First-principles data

- Ag5BiS4Cl2 [Amm2, No. 38]: PBE unit cell volume (24 atoms) 585.2 Å³, volume per atom 24.38 Å³
- NaLi2AsO4 [Pmn21, No. 31]: PBEsol unit cell volume 184.0 Å³, number of atoms in the cell 16
- rubidium samarium plutonium telluride (Rb2SmPuTe4) [P2/m, No. 10]: r²SCAN+rVV10 unit cell volume 306.1 Å³, number of atoms in the cell 8
- LuAgPF [R3m]: PET-MAD-S 1.6+D3(BJ) (machine-learned potential) unit cell volume (hexagonal axes, Z = 3) 194.6 Å³